{"compound": "BaAgBr₃", "space_group": "#12", "method": "HSE06", "calculated E_gap [eV]": 4.07}
{"compound": "Ca2Au2BiSb", "space_group": "Pm", "method": "r2SCAN+rVV10", "Au 5d orbital occupancy per atom": 9.8, "Au 5d-band center vs. EF (occupied states) [eV]": -5.44, "Bi 6s orbital occupancy per atom": 1.8, "Bi 6s-band center vs. EF (occupied states) [eV]": -11.67, "Bi 6p orbital occupancy per atom": 4.2, "Bi 6p-band center vs. EF (occupied states) [eV]": -3.05}